{"formula": "CoIr2NiSi2", "sg": "I-4", "xc": "r2SCAN+rVV10", "cell volume (24 atoms) [Å³]": 322.0, "volume per atom [Å³]": 13.42}